DFT results

rhombohedral Cr4MgCu2S8 (R-3m, no. 166)
functional: r2SCAN meta-GGA
remark: without LO-TO splitting
highest optical phonon frequency at Γ: 418 cm^-1